Calculated properties

Within r²SCAN+SOC, mobile electrons in Zn₂SnSiN₄ in Pmn2₁, No. 31 is found to have a Seebeck coefficient at 300 K (doping 1e+18 per cm³) of -302 μV/K, a Seebeck coefficient at 300 K (doping 1e+19 per cm³) of -128 μV/K and a Seebeck coefficient at 300 K (doping 1e+20 per cm³) of -35 μV/K.

Sr2In5Sn4 in C2/m was studied in DFT (r2SCAN), where its resistivity times mean free path along worst axis equals 32.4 ×10⁻¹⁶ Ω m².

La₂Ni₄PdP₃ in P-4m2, No. 115 was studied in DFT (r2SCAN), where its volume equals 15.8 Å³/atom.

BaSeO₄ in Pnma, No. 62 was studied in DFT (r2SCAN), where its strongest Raman line equals 845 cm-1, its strongest Raman line percent of area equals 42, its strongest Raman line efficiency equals 200 ×10⁻⁹ per cm per sr, its total Raman efficiency equals 460 ×10⁻⁹ per cm per sr and its mean electronic permittivity equals 2.93.